Simulation summary

At the hybrid DFT (HSE06) level, LiGeSbTe3 (space group #156) shows a computed band gap of 1.07 eV.

At the HSE12s level, the (001) surface of RbHgBr3 (space group #12) (10.2 Å film) shows a surface electron affinity of 3.49 eV.

At the DFT (r2SCAN) level, Ra3Hf2O7 (space group #139) shows an energy above hull of 0.0 meV/atom, a cohesive energy of 6.50 eV/atom, a density of 9.58 g/cm³ and a formation energy with spin-orbit coupling of -3.414 eV/atom.

According to r²SCAN+U ΔSCF, scaled to measurement, Lu3YO6 (space group #148) (site: Y2) has an estimated energy of Ce³⁺'s lowest 4f-5d absorption of 2.54 eV.

According to DFT (r2SCAN), CuZnGa3 (space group #2) has a plasma frequency of 5.68 eV, a rms Fermi velocity of 9.94 ×10⁵ m/s, a resistivity times mean free path of 15.7 ×10⁻¹⁶ Ω m², a lowest plasma frequency of 4.96 eV, a highest plasma frequency of 6.44 eV and a resistivity times mean free path along best axis of 12.7 ×10⁻¹⁶ Ω m².

According to hybrid DFT (HSE06), Zr5Zn (space group #189) (+0.75% shear strain between [1-100] and [11-20]) (remark: without LO-TO splitting) has a highest zone-center phonon of 206 cm⁻¹.

According to hybrid DFT (HSE06), H2SO4 (space group #15) has a computed band gap of 8.37 eV.

According to DFT (r2SCAN), Sr2YSbO6 (space group P21/c) (at 300 K) has a lattice thermal conductivity within one 100 nm grain (a) of 2.4 W/(m K), a lattice thermal conductivity within one 100 nm grain (b) of 2.3 W/(m K) and a lattice thermal conductivity within one 100 nm grain (c) of 2.5 W/(m K).

At the DFT (r2SCAN) level, amorphous Zr62Si26Ti12 (remark: a learned potential made the glass) shows a density of 5.78 g/cm³.

According to DFT (r2SCAN), MgNi4Sn (space group F-43m) has an interband ε2 (3 eV) of 10 and an interband ε2 (5 eV) of 6.7.

At the DFT (r2SCAN) level, Zr2SiN4 (space group Pmma) shows a magnetic moment of 0.00 μB per atom.

According to DFT (r2SCAN), TiMnRh2 (space group #123) (remark: metallic, and in good metals electrons carry most of the heat) has a bulk over shear modulus of 2.28, a longitudinal sound speed of 5.83 km/s, a transverse sound speed of 3.07 km/s, a mean sound speed of 3.43 km/s, a Debye temperature of 419 K and a minimum lattice thermal conductivity of 1.1 W/(m K).

According to DFT (r2SCAN), ScAlCr2S6 (space group R3) has a bulk over shear modulus of 1.84, a longitudinal sound speed of 7.08 km/s, a transverse sound speed of 3.97 km/s, a mean sound speed of 4.42 km/s, a Debye temperature of 501 K and a minimum lattice thermal conductivity of 1.2 W/(m K).

At the DFT (r2SCAN) level, Tm5Ru2O12 (space group #12) shows a net moment without 4f moments of 0.00 μB per formula unit.

According to r²SCAN+U, Ca2FeTaO6 (space group #14) (at 600 K) has a frequency below which heat is carried in 100 nm grains (50%) of 84 cm-1 and a frequency below which heat is carried in 100 nm grains (90%) of 306 cm-1.

According to DFT (r2SCAN), Y4RuPd3 (space group #123) has a field gradient Vzz (Ru) of 3.78 ×10²¹ V/m², a field gradient's asymmetry (Ru) of 0.00, a quadrupole coupling size (Ru) of 42.1 MHz and a highest NQR line (Ru) of 12.6 MHz.

According to DFT (r2SCAN), Mg2Ag3In (space group #65) has a states at the Fermi level of 0.23 per eV per atom.

According to r²SCAN+U, CuMg30NiO32 (space group #123) has a site moments (Cu) of 0.72 μB and a site moments (Ni) of 1.67 μB.

At the DFT (r2SCAN) level, the (11-20) surface of Ca5Bi3O12 (space group P-62m) (ending in 2 O over 2 Ca) shows a work function of 4.77 eV.

According to hybrid DFT (HSE06), MgHg3S4 (space group #12) (remark: without LO-TO splitting) has a highest zone-center phonon of 348 cm⁻¹.

At the DFT (r2SCAN) level, Ba2CuGa3Al4 (space group #115) shows a field gradient Vzz (Ba) of -3.74 ×10²¹ V/m², a field gradient's asymmetry (Ba) of 0.69, a quadrupole coupling size (Ba) of 21.3 MHz, a highest NQR line (Ba) of 11.5 MHz, a field gradient Vzz (Cu) of -2.28 ×10²¹ V/m² and a field gradient's asymmetry (Cu) of 0.00.

According to DFT (r2SCAN), Ca2In5Sn5 (space group #2) has a states at the Fermi level of 0.44 per eV per atom.

According to SevenNet-0 (machine-learned potential), IrCu2Al (space group F-43m) has a volume of 13.1 Å³ per atom.

According to DFT-PBEsol, WRu3O8 (space group #71) has a formation energy of -1.38 eV per atom.